{"formula": "Ru2VZr", "sg": "Fm-3m", "xc": "DFT (PBEsol)", "conventional cell volume [Å³]": 239.7, "number of formula units Z": 4}
{"formula": "ScTaO4", "sg": "Cmmm", "xc": "DFT (r2SCAN)", "cell volume V (Z = 2) [Å³]": 142.4}
{"formula": "Zn2NCl", "sg": "Pna21", "xc": "r2SCAN+rVV10", "cell volume V [Å³]": 262.2, "number of atoms in the cell": 16, "volume per atom [Å³]": 16.39}
{"formula": "Li2CsSb", "sg": "R-3m", "xc": "r2SCAN+rVV10", "unit-cell volume (hexagonal axes) [Å³]": 756.5, "number of atoms in the cell": 24}
{"formula": "Tl2Hf5N3", "sg": "R-3m", "xc": "vdW-DF2", "volume of the unit cell (hexagonal axes, Z = 3) [Å³]": 513.6, "volume per atom [Å³]": 17.12}
{"formula": "Ti4N3SO", "sg": "Cm", "xc": "DFT (r2SCAN)", "conventional cell volume [Å³]": 213.2, "number of atoms in the cell": 18}
{"formula": "ZnMn", "sg": "Pm-3m", "xc": "PET-OMat-S (machine-learned potential)", "remark": "not the ground state", "conventional cell volume [Å³]": 27.22, "number of atoms in the cell": 2}
{"formula": "thortveitite (Sc2Si2O7)", "sg": "C2/m", "xc": "SevenNet-l3i5 (machine-learned potential)", "conventional cell volume [Å³]": 260.2, "number of atoms in the cell": 22}
{"formula": "W4Mo5", "sg": "P-3m1", "xc": "DFT (r2SCAN)", "unit cell volume (9 atoms) [Å³]": 141.8}
{"formula": "TaRbCs2S4", "sg": "Pnma", "xc": "hybrid DFT (HSE06)", "cell volume V [Å³]": 1165, "number of atoms in the cell": 32}
{"formula": "SnHgAg2TeSe3", "sg": "P1", "xc": "hybrid DFT (HSE06)", "volume of the conventional unit cell [Å³]": 238.3, "number of atoms in the cell": 8}
{"formula": "rhombohedral Bi2Te3", "sg": "R-3m", "xc": "r2SCAN+D3", "cell volume (hexagonal axes) [Å³]": 525.8, "number of formula units Z": 3}
{"formula": "GaTi2C MAX phase", "xc": "DFT (PBEsol)", "unit cell volume [Å³]": 106.7, "number of formula units Z": 2}
{"formula": "rock-salt LaO", "sg": "Fm-3m", "xc": "CHGNet 0.3.0 (machine-learned potential)", "cell volume V [Å³]": 139.2, "number of atoms in the cell": 8}
{"formula": "CoRhTa", "sg": "P63/mmc", "xc": "DFT (PBEsol)", "cell volume V [Å³]": 80.98, "number of formula units Z": 2}
{"formula": "CdPb3F8", "sg": "Pm-3m", "xc": "DFT (PBEsol)", "volume of the conventional unit cell (12 atoms) [Å³]": 191.4}
{"formula": "SnInNi6", "sg": "P-6m2", "xc": "DFT (PBEsol)", "unit cell volume [Å³]": 99.58, "number of atoms in the cell": 8}
{"formula": "MgHgTe2", "sg": "R3m", "xc": "PET-OMat-S (machine-learned potential)", "cell volume (hexagonal axes) [Å³]": 427.9, "number of formula units Z": 3}
{"formula": "AlGaCu2Se4", "sg": "P2221", "xc": "r2SCAN+rVV10", "unit cell volume (16 atoms) [Å³]": 343.0}
{"formula": "HfMgO3", "sg": "C2/m", "xc": "DFT (PBEsol)", "volume of the conventional unit cell (Z = 4) [Å³]": 246.9}
{"formula": "MgBaS2", "sg": "Pmmn", "xc": "hybrid DFT (HSE06)", "volume of the unit cell (8 atoms) [Å³]": 203.0, "volume per atom [Å³]": 25.37}
{"formula": "ZnCdHf", "sg": "P4/nmm", "xc": "DFT (r2SCAN)", "unit-cell volume (6 atoms) [Å³]": 113.9}
{"formula": "GaIn2B3N6", "sg": "Cm", "xc": "PET-MAD-S 1.6 (machine-learned potential)", "volume of the unit cell (Z = 2) [Å³]": 229.3, "volume per atom [Å³]": 9.555}
{"formula": "V3(PO4)2", "sg": "C2/m", "xc": "r2SCAN+U", "volume of the unit cell [Å³]": 535.1, "number of formula units Z": 4}